Computed values

We ran r²SCAN on MnCoIr6 [P4/mmm] and found that its magnetic moment is 0.07 μB/atom.

We ran r2SCAN+rVV10 on defect chalcopyrite HgGa2Te4 [I-4] and found that its magnetic moment is 0.00 μB/atom.